- Ba2 Ni1 O6 Ru1 (space group R3̄m, rhombohedral): r2SCAN+U total magnetic moment per atom 0.4 μB/atom
- SrPd (space group Cmcm): DFT-r2SCAN interband part of Im ε(ω) at a photon energy of 3 eV 8.3, interband part of Im ε(ω) at a photon energy of 5 eV 4.1
- K2NiF4-type Sr₂HfO₄, electron carriers: HSE06 with spin–orbit coupling maximum S²σ/τ at 300 K 8.7 ×10¹⁰ W/(m K² s), maximum S²σ/τ at 600 K 20 ×10¹⁰ W/(m K² s), maximum S²σ/τ at 900 K 33 ×10¹⁰ W/(m K² s)
- alpha-NaCuPO₄: r2SCAN+U energy above the convex hull 7 meV atom⁻¹, D_calc 3.62 g/cm³
- Ru2 Si2 Tb1 (space group I4/mmm, tetragonal): DFT-r2SCAN intrinsic resistivity at 300 K 15 μΩ cm
- Ir1 Mn1 Ni2 (space group I4̄m2, tetragonal): DFT-r2SCAN unsigned on-site spin magnetic moment (Mn, w/ SOC) 3.38 μ_B
- Pt2 Sb1 Te3 (space group P3̄m1, trigonal): r2SCAN+rVV10 layer strain upon isolation from the bulk -0.7 %, interlayer d-spacing of the bulk 5.18 Å, d_min (interlayer, atom to atom) 3.34 Å
- O2 S1 Sr2 Te1 Zn2 (space group P3m1, trigonal), at 300 K: DFT-r2SCAN a-axis lattice thermal conductivity 4.0 W/mK, phonon thermal conductivity along b 4.0 W/mK, c-axis lattice thermal conductivity 2.0 W/mK